First-principles data

crystal & space group & theory & result \\
\hline
monoclinic PuPbNa2S4 & No. 10 & DFT-HSE06 & calculated E_g (direct) 1.00 eV \\
tetragonal SnMoV4 & No. 123 & DFT-r2SCAN & formation energy from the elements -0.1 eV atom⁻¹ \\